Calculated properties

formula  space group  method  result
AlGa2P2As  P3m1  PBE  unit cell volume 130.6 Å³; number of formula units Z 1
Au9MnTa2  P4/mmm  optPBE-vdW  conventional cell volume 217.8 Å³; number of formula units Z 1
rock-salt ZrC  Fm-3m  PBE  conventional cell volume (Z = 4) 104.4 Å³
Ba3ScFe2O9  P-3m1  CHGNet 0.3.0 (machine-learned potential)  cell volume (Z = 1) 203.5 Å³
Hf3TiW8  R3m  PET-OMat-S (machine-learned potential)  cell volume V (hexagonal axes) 654.1 Å³; number of formula units Z 3; volume per atom 18.17 Å³
PbNi5Si  P4/mmm  r2SCAN  unit cell volume (Z = 1) 89.78 Å³
inverse perovskite InNd3N  -  PBE  volume of the conventional unit cell 128.1 Å³; number of formula units Z 1; volume per atom 25.61 Å³
rhombohedral KNbO3  R3m  PBE  volume of the conventional unit cell (hexagonal axes, Z = 3) 201.1 Å³; volume per atom 13.41 Å³
Tb2O2BrCl  P4/nmm  rev-vdW-DF2  volume of the conventional unit cell (12 atoms) 222.2 Å³; volume per atom 18.52 Å³
Ru4Mn2ScHf5  I4/mmm  MACE-MPA-0 (machine-learned potential)  conventional cell volume (24 atoms) 397.8 Å³
P3BrCl14  I4/m  r2SCAN+rVV10  volume of the conventional unit cell (36 atoms) 906.1 Å³; volume per atom 25.17 Å³
SbPbS2  P6_3/mmc  r2SCAN  unit cell volume 218.9 Å³; number of formula units Z 2; volume per atom 27.37 Å³
TiKRbCl6  F-43m  r2SCAN  volume of the unit cell (36 atoms) 967.3 Å³; volume per atom 26.87 Å³
Y3Si2F  P-4m2  PET-MAD-S 1.6 (machine-learned potential)  conventional cell volume 141.9 Å³; number of atoms in the cell 6; volume per atom 23.65 Å³
Cu7Pt2  Fmmm  r2SCAN  unit cell volume (36 atoms) 446.0 Å³
TiAg2N2  P-3m1  HISS  unit cell volume 61.84 Å³; number of atoms in the cell 5